At the r2SCAN level, Ti4SnSe8 (R-3m) shows a magnetic moment of 0.15 μB/atom.

According to r2SCAN+SOC, holes in ZrPbO$_{3}$ (R$\bar{3}$c) has an absolute Seebeck coefficient S(T = 300 K) at doping level N = 1e+18 cm⁻³ of 570 μV K⁻¹, an absolute Seebeck coefficient S(T = 300 K) at doping level N = 1e+19 cm⁻³ of 372 μV K⁻¹, an absolute Seebeck coefficient S(T = 300 K) at doping level N = 1e+20 cm⁻³ of 186 μV K⁻¹ and an absolute Seebeck coefficient S(T = 300 K) at doping level N = 1e+21 cm⁻³ of 61 μV K⁻¹.

At the SevenNet-0 (machine-learned potential) level, Al$_{4}$CuRh$_{3}$ (P4/mmm) shows a volume per atom of 13.5 Å^3/atom.

At the r2SCAN+U level, MnLiCs$_{2}$O$_{4}$ (Cmc2$_{1}$) shows an rms vibrational amplitude of cesium along a single axis at T = 0 K of 0.047 angstrom, an rms vibrational amplitude of lithium along a single axis at T = 0 K of 0.082 angstrom, an rms vibrational amplitude of manganese along a single axis at T = 0 K of 0.044 angstrom and an rms vibrational amplitude of oxygen along a single axis at T = 0 K of 0.070 angstrom.

At the r2SCAN+rVV10 level, amorphous S$_{26}$Sb$_{23}$Se$_{51}$ (remark: a learned potential made the glass; this method failed its lab check; its conductivities tend to be low) shows a κ$_{AF}$ at 300 K of 0.142 W/(m·K) and a thermal diffusivity κ/(ρc) at 300 K of 0.108 mm²/s.

At the r2SCAN level, Ga$_{2}$V$_{3}$TiC$_{2}$ (P3m1) shows a number of 3d electrons per titanium atom in filled states of 2.9, an E$_{F}$-referenced center of mass of the occupied Ti 3d partial DOS of -2.65 eV, a number of 3d electrons per vanadium atom in filled states of 3.9, an E$_{F}$-referenced center of mass of the occupied V 3d partial DOS of -2.63 eV, a number of 4s electrons per gallium atom in filled states of 1.2 and an E$_{F}$-referenced center of mass of the occupied Ga 4s partial DOS of -6.48 eV.

According to HSE06, Lu3ZnAs3Te (I-43m) has a computed energy band gap of 0.00 eV.

According to r2SCAN+SOC, holes in BaSbSe$_{2}$F (P$\bar{1}$) (remark: The undoped crystal's own electrons and holes change the coefficient by 10 μV/K or more up to 10¹⁸ per cm³ at 900 K, and the second set's often at heavier doping and lower temperature too. Those values hang on the gap, and on giving electrons and holes the same relaxation time. r2SCAN usually makes a gap too narrow. HSE06 gives these bands a gap of 1.77 eV) has an absolute Seebeck coefficient S(T = 600 K) at doping level N = 1e+18 cm⁻³ of 744 μV K⁻¹, an absolute Seebeck coefficient S(T = 600 K) at doping level N = 1e+19 cm⁻³ of 546 μV K⁻¹, an absolute Seebeck coefficient S(T = 600 K) at doping level N = 1e+20 cm⁻³ of 348 μV K⁻¹ and an absolute Seebeck coefficient S(T = 600 K) at doping level N = 1e+21 cm⁻³ of 150 μV K⁻¹.

According to PET-MAD-S 1.6 (machine-learned potential), a N$_{\mathrm{i}}^{×}$ center in TaBa$_{5}$N$_{4}$F$_{2}$ (Amm2) (36-atom supercell, referenced to the pure elements) has a formation energy of -2.94 eV.

At the r2SCAN level, Pt$_{9}$CoTi$_{2}$ (P4/mmm) shows an intraband plasma frequency of 3.18 eV, a v$_{F}$,rms of 3.16 ×10⁵ m/s, a figure of merit ρ$_{0λ}$ of 17.9 ×10⁻¹⁶ Ω m², a lowest free-carrier plasma energy of 3.17 eV, a Drude plasma energy (maximum over directions) of 3.21 eV and an electrical resistivity times electron mean free path (ρ·λ) for transport along the best axis of 17.5 ×10⁻¹⁶ Ω m².

According to r2SCAN, PtSbAs (P2$_{1}$3) has a frequency of the highest polar LO mode of 245 cm⁻¹.

At the r2SCAN level, RhPdMnO$_{6}$ (P$\bar{3}$1c) shows a magnetic polarization J of 0.26 T and a spin polarization at the Fermi level of 100 %.

According to HSE06, RhIr$_{3}$Ti$_{2}$Ta$_{2}$ (Fmmm) has a volume per atom of 15.3 Å^3/atom.

At the r2SCAN level, YSc4S4 (C2/m) shows an average Bader volume of Y of 14.3 Å3, an average Bader volume of Sc of 15.2 Å3 and an average Bader volume of S of 25.6 Å3.

At the r2SCAN+rVV10 level, Nd$_{4}$B$_{4}$C$_{4}$TeSe$_{2}$ (Cmce) shows a rigidity modulus of 69 GPa and an E of 172 GPa.

At the r2SCAN+SOC level, electrons in Sn$_{2}$HfBa$_{3}$O$_{9}$ (P$\bar{3}$m1) shows an absolute Seebeck coefficient S(T = 300 K) at doping level N = 1e+18 cm⁻³ of -347 μV K⁻¹, an absolute Seebeck coefficient S(T = 300 K) at doping level N = 1e+19 cm⁻³ of -164 μV K⁻¹ and an absolute Seebeck coefficient S(T = 300 K) at doping level N = 1e+20 cm⁻³ of -46 μV K⁻¹.

According to MS-PBEl, ZrHfN$_{2}$ (P$\bar{6}$m2) has an E$_{f}$ of -1.66 eV per atom.

At the r2SCAN level, Cu$_{2}$HfScGe$_{2}$ (P3m1) shows an E$_{f}$ of -0.58 eV per atom.

At the r2SCAN level, the (01-12) surface of Ga3AlO6 (R-3) (ending in 2 O over 2 Ga) shows a γ$_{surf}$ of 1.83 J/m2.

According to HSE06+SOC, the In$_{0.125}$Al$_{0.625}$Ga$_{0.25}$As$_{0.0625}$P$_{0.4375}$Sb$_{0.5}$/InAlAs (In content 50%) heterojunction (substrate: InP(001)) has a ΔE$_{v}$ (In$_{0.125}$Al$_{0.625}$Ga$_{0.25}$As$_{0.0625}$P$_{0.4375}$Sb$_{0.5}$ relative to In$_{0.5}$Al$_{0.5}$As) of 0.259 eV, a computed E$_{g}$(In$_{0.125}$Al$_{0.625}$Ga$_{0.25}$As$_{0.0625}$P$_{0.4375}$Sb$_{0.5}$) of 1.450 eV and a computed E$_{g}$(In$_{0.5}$Al$_{0.5}$As) of 1.429 eV.

According to r2SCAN, Ta$_{2}$Hf$_{2}$C$_{2}$AsP (Pm) has a volume per atom of 14.5 Å^3/atom.

At the r2SCAN level, Pd$_{2}$NiGe$_{4}$ (R$\bar{3}$m) shows a V$_{zz}$(Ni) of -1.56 ×10²¹ V/m², an electric field gradient asymmetry η at the nickel nucleus of 0.00, a magnitude of C$_{Q}$(Ni) of 6.11 MHz, a highest NQR transition frequency for Ni of 3.06 MHz, a V$_{zz}$(Pd) of -4.11 ×10²¹ V/m² and an electric field gradient asymmetry η at the palladium nucleus of 0.00.

According to r2SCAN, TiY$_{3}$Li$_{3}$S$_{8}$ (R$\bar{3}$m) has an effective mass of conduction electrons within the a–b plane of 1.2 m_0 and a m$_{e}$* along c of 6.0 m_0.

At the optPBE-vdW level, the (001) surface of ScIrO4 (P21/c) (7.0 Å film) shows a surface ionisation energy of 5.92 eV.

At the PBEsol+DMFT level, half-Heusler SnPtTi (F$\bar{4}$3m) shows a long-time d-shell moment in the paramagnet (maximum over sites) of 0.041 μB and a largest instantaneous d-electron local moment of 1.600 μB.

At the B3LYP level, Li2ZnAl2(CN2)5 (C222) shows an E$_{f}$ of -0.52 eV per atom.

At the r2SCAN level, Ni$_{5}$Fe$_{7}$ (P4/mmm) shows an E$_{f}$ of -0.08 eV per atom.

According to r2SCAN+U+rVV10, KNiRuCl6 (P312) has a computed min. direct gap of 0.64 eV.

At the r2SCAN level, In$_{5}$CoSc (P4/mmm) shows a V$_{zz}$(Sc) of -0.21 ×10²¹ V/m², an electric field gradient asymmetry η at the scandium nucleus of 0.00, a magnitude of C$_{Q}$(Sc) of 1.10 MHz, a highest NQR transition frequency for Sc of 0.236 MHz, a V$_{zz}$(Co) of 0.62 ×10²¹ V/m² and an electric field gradient asymmetry η at the cobalt nucleus of 0.00.

According to r2SCAN, Fe$_{2}$NiSe$_{4}$ (C2/m) has an E$_{f}$ of -0.31 eV per atom.

At the r2SCAN+rVV10 level, Cd$_{2}$TeS (P3m1) shows a formation energy relative to the convex hull of 52 meV per atom, a cohesive energy (E$_{coh}$) of 2.66 eV per atom, a density of 5.39 g/cm³ and a SOC-corrected formation energy of -0.594 eV per atom.

According to r2SCAN+rVV10, amorphous Al$_{0.57}$Si$_{0.25}$Mg$_{0.18}$O$_{1.535}$ (remark: a learned potential made the glass) has a high-frequency dielectric constant ε$_{∞}$ of 2.65 and a total static dielectric constant of 8.87.